First-principles data

With r²SCAN+rVV10, we obtain for an YAg(110) (Pm-3m)/iron rhodium (110) (Pm-3m) stack a work of separation of 3.16 J m⁻², a smallest cross-interface atomic separation of 2.57 angstrom and a work function of YAg minus that of FeRh of -1.47 eV.
Calculations on P-4m2 Ga2AsP(001) [zincblende (100)] on P42/nmc ZrO2(001) with r²SCAN+rVV10 yield a work of separation of 0.571 J m⁻², a smallest cross-interface atomic separation of 1.93 angstrom and a dipole-induced potential shift at the interface of 0.568 eV.
Calculations on a nickel(100) (Fm-3m)/aluminum phosphide (100) (F-43m) stack with r²SCAN+rVV10 (remark: this method failed a lab check: work of separation) yield a work of separation of 3.77 J m⁻².
With r²SCAN+rVV10, we obtain for a scandium(III) telluride (001) (Fddd)/germanium(110) (Fd-3m) stack a work of separation of 1.17 J m⁻², a smallest cross-interface atomic separation of 2.66 angstrom and a dipole-induced potential shift at the interface of -0.220 eV.
Calculations on a Ga₃PO₇(11-20) (R3m)/sodium fluoride (100) (Fm-3m) stack with r²SCAN+rVV10 yield a work of separation of 1.01 J m⁻², a smallest cross-interface atomic separation of 1.89 angstrom and a dipole-induced potential shift at the interface of 2.67 eV.
With r²SCAN+rVV10, we obtain for a NaInSe₂(01-12) (R-3m)/BaCu₂S₂(101) (Pnma) stack a work of separation of 1.12 J m⁻², a smallest cross-interface atomic separation of 2.41 angstrom and a dipole-induced potential shift at the interface of 0.13 eV.
Calculations on a Nb₂AlC(0001) (P6₃/mmc)/CaTa₄O₁₁(10-12) (P6₃22) stack with r²SCAN+rVV10 (remark: this method failed a lab check: work of separation) yield a work of separation of 2.60 J m⁻².
Calculations on a hafnium silicate (101) (I4₁/amd)/OsAl₂(101) (I4/mmm) stack with r²SCAN+rVV10 yield a work of separation of 2.51 J m⁻², a smallest cross-interface atomic separation of 1.79 angstrom and a dipole-induced potential shift at the interface of -1.42 eV.
With r²SCAN+rVV10, we obtain for a lead(111)/bixbyite-type indium oxide (110) stack (remark: this method failed a lab check: a work of adhesion's change between two substrates) a work of separation of 1.02 J m⁻², a work of adhesion W_ad (at most 2γ_metal) of 0.93 J m⁻² and a contact angle of 0 degrees.
Calculations on a TiW(110) (Fd-3m) [bcc (110)]/BST50(100) (I4mm) [perovskite (110)] stack with r²SCAN+rVV10 (remark: this method failed a lab check: work of separation) yield a work of separation of 2.37 J m⁻².
With r²SCAN+rVV10, we obtain for a molybdenum disulfide (0001) (P6₃/mmc)/BaCu₂Se₂(100) (Pnma) stack a work of separation of 0.55 J m⁻², a smallest cross-interface atomic separation of 2.22 angstrom and a dipole-induced potential shift at the interface of 0.02 eV.
Calculations on a hafnium(0001)/titanium nitride (110) stack with r²SCAN+rVV10 (remark: this method failed its lab check) yield a work of separation of 4.22 J m⁻², a work of adhesion W_ad (at most 2γ_metal) of 4.22 J m⁻² and a contact angle of 19 degrees.
With r²SCAN+rVV10, we obtain for P21/c La2SiO5(100) on R-3m BaTiF6(10-10) a work of separation of 0.52 J m⁻², a smallest cross-interface atomic separation of 2.62 angstrom and a dipole-induced potential shift at the interface of -0.96 eV.
With r²SCAN+rVV10, we obtain for P4/nmm SnO(001) on P42/nmc HfO2(001), fit 2 a work of separation of 0.240 J m⁻², a smallest cross-interface atomic separation of 3.03 angstrom and a dipole-induced potential shift at the interface of -0.133 eV.
Calculations on a copper zinc germanium selenide (101) (I-42m)/molybdenum disulfide (0001) (P6₃/mmc) stack with r²SCAN+rVV10 yield a work of separation of 0.24 J m⁻², a smallest cross-interface atomic separation of 3.31 angstrom and a dipole-induced potential shift at the interface of -0.09 eV.
With r²SCAN+rVV10, we obtain for a lead(001)/TaN-terminated ε-TaN-type tantalum nitride (0001) stack a work of separation of 1.08 J m⁻², a work of adhesion W_ad (at most 2γ_metal) of 0.93 J m⁻², a contact angle of 0 degrees and a film–substrate separation of 2.37 angstrom.
With r²SCAN+rVV10, we obtain for a tungsten diboride (0001) (P6₃/mmc)/CaZn₂As₂(0001) (P-3m1) stack (remark: this method failed a lab check: work of separation) a work of separation of 2.73 J m⁻².
With r²SCAN+rVV10, we obtain for a Ba₂OTe(001) (P4/nmm)/thallium chloride (110) (Pm-3m) stack a work of separation of 0.465 J m⁻², a smallest cross-interface atomic separation of 3.17 angstrom and a dipole-induced potential shift at the interface of -0.754 eV.
Calculations on a lead chloride (100) (Pnma)/indium phosphide (110) (F-43m) stack with r²SCAN+rVV10 yield a work of separation of 0.676 J m⁻², a smallest cross-interface atomic separation of 2.50 angstrom and a dipole-induced potential shift at the interface of 0.808 eV.
With r²SCAN+rVV10, we obtain for a thallium indium ditelluride (110) (I4/mcm)/thallium(I) oxide (0001) (R-3m) stack a work of separation of 0.286 J m⁻², a smallest cross-interface atomic separation of 3.61 angstrom and a dipole-induced potential shift at the interface of -0.0298 eV.
Calculations on Fm-3m Pt(111) on R-3m Sb2Te2Se(0001) with r²SCAN+rVV10 (remark: this method failed a lab check: work of separation) yield a work of separation of 1.53 J m⁻².
With r²SCAN+rVV10, we obtain for P63/m PrBr3(10-10) on P-3m1 CaMg2As2(10-11) a work of separation of 0.285 J m⁻², a smallest cross-interface atomic separation of 2.93 angstrom and a dipole-induced potential shift at the interface of 0.177 eV.
With r²SCAN+rVV10, we obtain for a HgCdTe₂(100) (P-4m2) [zincblende (110)]/Ba₃As₂O₈(01-12) (R-3m) stack a work of separation of 0.439 J m⁻², a smallest cross-interface atomic separation of 2.22 angstrom and a dipole-induced potential shift at the interface of 0.876 eV.
With r²SCAN+rVV10, we obtain for a copper zinc silicon sulfide (010) (Pmn2₁)/barium hydride chloride (001) (P4/nmm) stack a work of separation of 0.282 J m⁻², a smallest cross-interface atomic separation of 2.45 angstrom and a dipole-induced potential shift at the interface of 0.138 eV.
With r²SCAN+rVV10, we obtain for Pm-3m PrB6(111) on I41/amd YPO4(110) (remark: this method failed a lab check: work of separation) a work of separation of 0.985 J m⁻².
With r²SCAN+rVV10, we obtain for Mg(0001) on W2C(101) (ζ-Fe2N structure) a work of separation of 2.73 J m⁻², a work of adhesion W_ad (at most 2γ_metal) of 1.33 J m⁻², a contact angle of 0 degrees and a film–substrate separation of 1.84 angstrom.
Calculations on Pnma CaSnO3(001) on F-43m SiGe(110), fit 2 with r²SCAN+rVV10 yield a work of separation of 2.39 J m⁻², a smallest cross-interface atomic separation of 1.64 angstrom and a dipole-induced potential shift at the interface of -0.648 eV.
With r²SCAN+rVV10, we obtain for a bismuth selenide (0001) (R-3m)/strontium peroxide (001) (I4/mmm) stack a work of separation of 0.35 J m⁻², a smallest cross-interface atomic separation of 3.15 angstrom and a dipole-induced potential shift at the interface of 0.04 eV.
With r²SCAN+rVV10, we obtain for a tungsten(110)/magnesium titanate (0001) stack (remark: this method failed a lab check: a work of adhesion's change between two substrates) a work of separation of 1.53 J m⁻², a work of adhesion W_ad (at most 2γ_metal) of 1.53 J m⁻² and a contact angle of 128 degrees.
With r²SCAN+rVV10, we obtain for a molybdenum dioxide (101) (P4₂/mnm)/sodium phosphide (0001) (P6₃/mmc) stack (remark: this method failed a lab check: work of separation) a work of separation of 0.95 J m⁻².
Calculations on a palladium(100) (Fm-3m)/SrTiN₂(001) (P4/nmm) stack with r²SCAN+rVV10 (remark: this method failed a lab check: work of separation) yield a work of separation of 1.79 J m⁻².
Calculations on Fm-3m TiN(100) on Cmcm NiB(010) with r²SCAN+rVV10 yield a work of separation of 2.96 J m⁻², a smallest cross-interface atomic separation of 2.00 angstrom and a work function of TiN minus that of NiB of -2.35 eV.